Simulation summary

When Ge7C3 (space group Imm2) is calculated with LDA (remark: doubtful: it includes the strain energy of another functional's geometry), the heat of formation is 0.6 eV atom⁻¹.